At the r²SCAN level, RbAlTiO4 [Pnn2] (no spin) shows a calculated density of 3.13 g/cm3 and an atomization energy per atom of 5.96 eV per atom.
At the r²SCAN+rVV10 level, triclinic PdTeBrCl [P1̄] shows a calculated density of 5.69 g/cm3, a decomposition energy ΔEd (compound minus competing phases) of 4 meV per atom and an atomization energy per atom of 2.98 eV per atom.
At the r²SCAN level, cubic Zr₂TcOs [Fm3̄m] shows a calculated density of 11.15 g/cm3, a decomposition energy ΔEd (compound minus competing phases) of -14 meV per atom, an atomization energy per atom of 6.99 eV per atom and a DOS at EF of 0.56 per eV per atom.
At the r²SCAN+U level, MnReCl6 [P-31m] shows a calculated density of 3.44 g/cm3 and a decomposition energy ΔEd (compound minus competing phases) of 39 meV per atom.
According to PBE, orthorhombic ErPdGe [Imm2] has a calculated density of 9.91 g/cm3, a decomposition energy ΔEd (compound minus competing phases) of 19 meV per atom and a DOS at EF of 0.59 per eV per atom.
At the r²SCAN level, rhombohedral PdCuH₂ [R3̄m] shows a calculated density of 8.93 g/cm3, an atomization energy per atom of 3.11 eV per atom and a DOS at EF of 0.16 per eV per atom.
At the r²SCAN+U level, cubic Li₃VO₄ [P4̄3m] shows a calculated density of 2.70 g/cm3 and a decomposition energy ΔEd (compound minus competing phases) of 25 meV per atom.
At the r²SCAN+rVV10 level, orthorhombic Cs₂Se₃S₂ [Cmc2₁] shows a calculated density of 4.24 g/cm3 and an atomization energy per atom of 2.99 eV per atom.